Calculated properties

(10-10) SrAlGe surface [P-6m2, No. 187], outermost layer a half-occupied layer of Sr, subsurface Al and, on the other side, outermost layer a half-occupied layer of Sr, subsurface Ge; r2SCAN meta-GGA; avg. surface energy γs 0.90 J/m²; mean surface stress (fxx + fyy)/2 (tension positive) 0.5 N/m
(100) Fe5Al4Si surface [P4/mmm, No. 123], outermost layer Al4Si, subsurface 5 Fe and, on the other side, outermost layer 5 Fe, subsurface Al4Si; r2SCAN meta-GGA; avg. surface energy γs 2.46 J/m²; mean surface stress (fxx + fyy)/2 (tension positive) 1.0 N/m
Mg3W2Al18 [Fd-3m], (100) surface, ending in 2 Al over 4 Al (out of MgAl4) and 2 Al and, on the other side, ending in Mg (out of MgAl4) over 4 Al; r2SCAN meta-GGA; avg. surface energy γs 1.18 J/m²; mean surface stress (fxx + fyy)/2 (tension positive) 2.4 N/m
(100) YCoIn5 surface [P4/mmm, No. 123], outermost layer YCoIn2, subsurface 3 In and, on the other side, outermost layer 3 In, subsurface YCoIn2; r2SCAN meta-GGA; avg. surface energy γs 0.97 J/m²; mean surface stress (fxx + fyy)/2 (tension positive) 1.8 N/m
La3Pt4 [R-3], (11-20) surface, ending in La over 2 Pt and, on the other side, ending in Pt over La; r2SCAN meta-GGA; avg. surface energy γs 1.00 J/m²; mean surface stress (fxx + fyy)/2 (tension positive) 0.5 N/m
(0001) ZnHfN2 surface [P3m1, No. 156], outermost layer a half-occupied layer of Zn, subsurface N; r2SCAN meta-GGA; avg. surface energy γs 2.22 J/m²; mean surface stress (fxx + fyy)/2 (tension positive) 0.4 N/m
(100) Ca6ZrSe8 surface [Fm-3m, No. 225], outermost layer Ca2ZrSe4, subsurface Se and, on the other side, outermost layer Se, subsurface Ca4Se2; r²SCAN+rVV10; avg. surface energy γs 0.54 J/m²; mean surface stress (fxx + fyy)/2 (tension positive) 0.7 N/m
Zr5TiZn4 [P4/mmm], (100) surface, ending in TiZn4 over 5 Zr and, on the other side, ending in 5 Zr over TiZn4; r2SCAN meta-GGA; avg. surface energy γs 1.87 J/m²; mean surface stress (fxx + fyy)/2 (tension positive) 2.5 N/m
La5N4F [Immm], (011) surface, ending in La over N and, on the other side, ending in F over La; r2SCAN meta-GGA; avg. surface energy γs 0.69 J/m²; mean surface stress (fxx + fyy)/2 (tension positive) 1.5 N/m
(001) Sr8Bi4OF2 surface [I4/mmm, No. 139], outermost layer Sr, subsurface Bi; r²SCAN+rVV10; avg. surface energy γs 0.50 J/m²; height of occupied surface states above the valence-band maximum (VBM) 0.43 eV; mean surface stress (fxx + fyy)/2 (tension positive) 0.6 N/m
(001) Cu2Ga2TeSe3 surface [C2, No. 5], outermost layer Cu, subsurface Te and, on the other side, outermost layer Se, subsurface Ga; r2SCAN meta-GGA; avg. surface energy γs 0.43 J/m²; mean surface stress (fxx + fyy)/2 (tension positive) 0.3 N/m
(111) Cr4GeTe8 surface [F-43m, No. 216], outermost layer a half-occupied layer of Cr, subsurface Ge and, on the other side, outermost layer a half-occupied layer of Cr, subsurface 3 Te; r²SCAN+rVV10; avg. surface energy γs 0.59 J/m²; mean surface stress (fxx + fyy)/2 (tension positive) 0.2 N/m